Calculated properties

KAu4Sn2 [I4/mcm]; r²SCAN; formation energy from the elements -0.23 eV atom⁻¹
CdSe [P63mc], (10-10) surface, ending in CdSe over Cd2Se2; r²SCAN+rVV10; specific surface energy 0.53 J m⁻²
a-SiO2 gate dielectric on GaAs(001); r²SCAN with HSE06 band edges (remark: a learned potential made the glass; not checked against measurements); valence band offset (hole barrier) 2.63 eV; internal photoemission threshold 3.94 eV
Y-Mg-Au compound Y5Mg4Au [P4/mmm]; r²SCAN; modulus of rigidity (G) 26.7 GPa; elastic modulus (E) 68.1 GPa; Poisson's ratio (μ) 0.27; density ρ 4.61 g cm⁻³; bulk modulus B 50.1 GPa; universal anisotropy index A^U 1.6
Y-Ag-Zn compound YAgZn [C2/m]; r²SCAN; elastic constant C11 96.3 GPa; elastic constant C12 63.5 GPa; elastic constant C13 65.3 GPa; elastic constant C22 139 GPa; elastic constant C23 48.4 GPa; elastic constant C33 106 GPa
ordered IrGa0.2Al0.8 [P4/mmm]; r²SCAN; N(EF) 0.21 per eV per atom
yttrium indium selenide (Y2InSe) [Cmcm]; r²SCAN+rVV10; ħω_p (intraband, unscreened) 3.10 eV; minimum unscreened plasma energy over polarizations 2.58 eV; ħω of the lowest plasmon 14.30 eV; absorptance averaged over the solar spectrum in the opaque limit 51 %; daylight transmittance of a 10 nm film 43 %; spectral width of the hyperbolic regime 0.00 eV
Nb3WMo6 [Amm2]; PET-OMat-S (machine-learned potential); average volume per atom 16.5 A^3/atom
magnesium aluminum tin nitride (MgAl2SnN4) [I-42m], (112) facet; r²SCAN (remark: may be polar); specific surface energy 2.34 J m⁻²
β-Ga2O3(001)–AuGa2 interface; r²SCAN with HSE06 band edges (remark: this method failed its lab check); EF − Ev at the interface 3.45 eV
interface between Rh(111) and BiOCl(001) (matlockite structure); r²SCAN+rVV10 (remark: this method failed a lab check: a work of adhesion's change between two substrates); separation work 0.640 J m⁻²; W_adh (upper limit 2 × metal surface energy) 0.638 J m⁻²; equilibrium contact angle 140 °
amorphous Si0.76La0.24O0.788N0.728; r²SCAN+rVV10 (remark: a learned potential made the glass); optical dielectric constant 3.60; static dielectric constant κ 11.1
AuZn2Ga8 [C2/m]; r²SCAN; average partial charge on gold by Bader partitioning -0.95 e; average partial charge on zinc by Bader partitioning 0.23 e; average partial charge on gallium by Bader partitioning 0.06 e
hafnium titanium germanide (HfTi2Ge) [Cmcm], (001) facet; r²SCAN; WF 3.76 eV
Sr2ZnP2 [Cmc21], Tb on Sr's site, site 4a at 0 0.03 0, in the growth that favours it most; r²SCAN+rVV10 with HSE06 band edges; E_f(q = +1, EF = E_VBM) -0.44 eV; E_f(q = 0, EF = E_VBM) 1.08 eV
chromium manganese arsenide (CrMnAs2) [P-3m1]; r²SCAN; imaginary part of the interband dielectric function at 3 eV 11; imaginary part of the interband dielectric function at 5 eV 8.5